r2SCAN meta-GGA run on thallium lanthanum chromium oxide TlLaCr2O8 [P4/nnc] finished: energy above the hull (EAH) = 0.0 meV atom⁻¹, cohesive energy per atom = 5.22 eV atom⁻¹, crystal density = 5.19 g/cm^3, energy of formation including the spin-orbit interaction = -2.223 eV atom⁻¹
r2SCAN meta-GGA run on hafnium nickel nitride HfNi2N [P2/c] finished: V/N = 11.3 Å³/atom
perturbation theory (r²SCAN) run on Tl4Si2Te5Se [P-1] finished: high-frequency dielectric constant ε_∞ used in the AMSET calculation = 11.4
r2SCAN meta-GGA run on TaMoNiAl intermetallic [F-43m] finished: V/N = 14.7 Å³/atom